{"compound": "Tl2SiS3", "space_group": "P-1", "system": "S vacancy, site 2i at 0.13 0.51 0.23, in the growth that favours it most", "method": "r²SCAN+rVV10 with HSE06 band edges", "remark": "further charges may be stable", "formation energy (charge +2, Fermi level at VBM) [eV]": -0.43, "formation energy (charge +1, Fermi level at VBM) [eV]": 0.35, "formation energy (charge 0, Fermi level at VBM) [eV]": 1.20, "formation energy (charge -1, Fermi level at VBM) [eV]": 3.83, "formation energy (charge -2, Fermi level at VBM) [eV]": 6.09}
{"compound": "CaIrB", "space_group": "P-6m2", "method": "r2SCAN", "per-atom electron population of the occupied Ir(5d) states": 8.1, "DOS-weighted average of E − EF over occupied Ir 5d states [eV]": -3.51, "per-atom electron population of the occupied B(2p) states": 2.6, "DOS-weighted average of E − EF over occupied B 2p states [eV]": -4.11}
{"compound": "SrZnP2", "space_group": "Pnma", "method": "r2SCAN", "closest P–P contact distance [Å]": 2.38, "first-neighbor distance r(Zn–P) [Å]": 2.43, "first-neighbor distance r(Sr–P) [Å]": 3.03}
{"compound": "Cu3AsS3Se", "space_group": "Ama2", "method": "r²SCAN-L", "remark": "doubtful: it includes the strain energy of another functional's geometry", "heat of formation [eV/atom]": -0.2}
{"compound": "cesium hydrosulfide (CsHS)", "space_group": "P2_1/m", "system": "+0.5% biaxial strain in the (010) plane", "method": "PET-OMAD-S (machine-learned potential)", "cell volume per atom [Å³ per atom]": 30}
{"compound": "Al4HfZrN4", "space_group": "P2/m", "method": "rev-vdW-DF2", "remark": "doubtful: it includes the strain energy of another functional's geometry", "heat of formation [eV/atom]": -1.1}
{"compound": "glassy Si0.95Zr0.05ON0.67", "method": "r²SCAN+rVV10", "remark": "a learned potential made the glass; the cells have voids", "harmonic specific heat at 100 K [J/(g K)]": 0.210, "harmonic specific heat at 150 K [J/(g K)]": 0.355, "harmonic specific heat at 200 K [J/(g K)]": 0.482, "harmonic specific heat at 250 K [J/(g K)]": 0.591, "harmonic specific heat at room temperature [J/(g K)]": 0.683, "harmonic specific heat at 400 K [J/(g K)]": 0.823}
{"compound": "Sc6Si2Se3S", "space_group": "C2/m", "method": "r2SCAN", "imaginary part of the interband dielectric function at 3 eV": 8.4, "imaginary part of the interband dielectric function at 5 eV": 7.8}
{"compound": "zinc-blende CdTe", "space_group": "F-43m", "method": "r²SCAN+rVV10 and r²SCAN", "remark": "signs depend on the cell's orientation", "piezoelectric stress coefficient e14 [C/m²]": 0.09, "observed": "piezoelectric coefficient e14 0.0335 C/m² (zincblende, 77 K)"}
{"compound": "Ag4Cd2SiGeS8", "space_group": "Pm", "system": "+2% biaxial strain in the (001) plane", "method": "PBEsol", "cell volume per atom [Å³ per atom]": 22}
{"compound": "Sr2Ir3PdSn4", "space_group": "P-4m2", "method": "r2SCAN", "per-atom electron population of the occupied Sn(5p) states": 2.8, "DOS-weighted average of E − EF over occupied Sn 5p states [eV]": -3.34}
{"compound": "CaNiGe2", "space_group": "Cmcm", "method": "r2SCAN", "cell volume per atom [Å³ per atom]": 18}
{"compound": "LaCoAl5", "space_group": "P4/mmm", "system": "at 6 GPa", "method": "PBEsol", "density of electronic states g(E) within roughly 0.2 eV on either side of the Fermi level [states/eV per atom]": 0.264}
{"compound": "Er2Os3Ir", "space_group": "P6_3/mmc", "method": "PBEsol+DMFT at 600 K with a fixed double counting, paramagnetic", "remark": "4f levels left out; 4f moments left out", "calculated paramagnetic-phase band gap from dynamical mean-field theory [eV]": 0.0, "DMFT quasiparticle mass enhancement m*/mb": 1.11, "linear specific-heat coefficient γ (DMFT, per f.u.) [mJ/(mol K²)]": 13.6, "instantaneous local moment (DFT+DMFT) [μB]": 1.581, "long-time μ_loc (DMFT) [μB]": 0.12}
{"compound": "Na3Pa2TaN6", "space_group": "C2/m", "method": "r2SCAN", "per-atom electron population of the occupied Pa(6d) states": 1.9, "centroid of the occupied Pa 6d PDOS (E_VBM = 0) [eV]": -2.93, "per-atom electron population of the occupied Pa(5f) states": 1.6, "centroid of the occupied Pa 5f PDOS (E_VBM = 0) [eV]": -1.45, "per-atom electron population of the occupied Ta(5d) states": 2.8, "centroid of the occupied Ta 5d PDOS (E_VBM = 0) [eV]": -2.99}
{"compound": "Ag2HgSnTe2S2", "space_group": "C2", "method": "HSE06", "Nv*K* for holes (HSE06)": 0.9, "smallest eigenvalue of the HSE06 hole effective mass tensor [m_0]": 0.32, "largest eigenvalue of the HSE06 hole effective mass tensor [m_0]": 0.95, "minimum vertical separation between the two highest valence bands near the VBM (HSE06) [eV]": 0.12, "assured HSE06 complexity factor for holes": 0.9, "assured hole DOS mass mdh calculated with the HSE06 hybrid functional [m_0]": 0.48}
{"compound": "RuAl(110) on HfO2(111) (baddeleyite structure)", "method": "r²SCAN+rVV10", "remark": "this method failed a lab check: a work of adhesion's change between two substrates", "W_sep [J/m²]": 1.54, "Wad (capped at 2γ_metal) [J/m²]": 1.54, "contact angle [°]": 115}
{"compound": "ilmenite-type magnesium metagermanate", "system": "(01-12) slab, O termination above O and Mg, from the bulk band edges", "method": "HSE06", "surface ionisation energy [eV]": 8.0}
{"compound": "La2NiRh", "space_group": "Fm-3m", "method": "r2SCAN", "mean net atomic charge of La from Bader analysis [e]": 1.27, "mean net atomic charge of Ni from Bader analysis [e]": -1.02, "mean net atomic charge of Rh from Bader analysis [e]": -1.51}
{"compound": "TaNb3Ru2Si4", "space_group": "Cm", "method": "PBEsol", "heat of formation [eV/atom]": -0.7}
{"compound": "Cmcm YGe(111) on Cmcm NbB(111)", "method": "r²SCAN+rVV10", "W_sep [J/m²]": 2.87, "closest atomic contact across the interface [Å]": 2.13, "contact potential difference Φ(YGe) − Φ(NbB) [eV]": -0.485}
{"compound": "delafossite-type copper tantalum nitride", "method": "r2SCAN", "calculated spin-orbit-corrected direct band-gap energy [eV]": 0.97}
{"compound": "SiAs2", "space_group": "Pnma", "method": "r²SCAN+D4", "calculated EP at the smallest direct gap [eV]": 0.01}
{"compound": "BaMgZn2Al", "space_group": "I-4m2", "system": "(0 0 1) slab, half a layer of Ba termination above Zn", "method": "r2SCAN", "surface energy γ [J/m²]": 0.8}
{"compound": "rock-salt SrO", "space_group": "Fm-3m", "method": "PBEsol", "one-third of the trace of the high-frequency dielectric tensor": 3.886, "n∞ (orientational average)": 1.971, "refractive index difference ne − no": 0.000, "observed": "electronic permittivity 3.46 (rocksalt), refractive index 1.87 (rock-salt, at 589 nm)"}
{"compound": "BaGdFe2O5", "space_group": "Pmma", "method": "r²SCAN+U", "specific heat cv at 298 K [J/(g K)]": 0.384}
{"compound": "ScZr3Sb2", "space_group": "I4mm", "method": "r2SCAN", "Sc root mean square displacement (1D RMSD) at 298 K [Å]": 0.088, "Zr root mean square displacement (1D RMSD) at 298 K [Å]": 0.091, "Sb root mean square displacement (1D RMSD) at 298 K [Å]": 0.078}
{"compound": "Ba3SrSi8O8N8", "space_group": "P1", "method": "r2SCAN", "main Raman peak position [cm⁻¹]": 399, "percent of the area under the Raman spectrum due to the strongest band": 18, "absolute Raman efficiency of the dominant peak [×10⁻⁹ per cm per sr]": 27, "total Raman scattering efficiency S [×10⁻⁹ per cm per sr]": 150, "average ion-clamped dielectric constant": 3.44}
{"compound": "Sc4Pt2Ag", "space_group": "R-3m", "method": "r2SCAN", "plasma energy ħω_p [eV]": 3.27, "vF,rms [×10⁵ m/s]": 3.35, "ρλ [×10⁻¹⁶ Ω m²]": 16.6, "minimum plasma energy ħω_p [eV]": 3.22, "largest principal value of ωp [eV]": 3.29, "resistivity–mean free path product along the best axis [×10⁻¹⁶ Ω m²]": 16.2}
{"compound": "NiNb4S8", "space_group": "P6_3/mmc", "system": "(0001) slab", "method": "r²SCAN+rVV10", "surface energy γ [J/m²]": 0.7}
{"compound": "Co3OF5", "space_group": "Pmn2_1", "method": "r²SCAN+U", "hull distance [meV per atom]": 47, "density [g/cm^3]": 4.73}
{"compound": "NbVCu2Ge4", "space_group": "P4mm", "method": "r2SCAN", "DOS(EF) [per eV per atom]": 0.23}